Computed values

compound	symmetry	theory	orbital moments (spins along c, Cu) [μB]	orbital moments (spins along a, Cu) [μB]
CuPd6Fe2	Fmmm	r2SCAN + spin-orbit coupling	0.009	0.008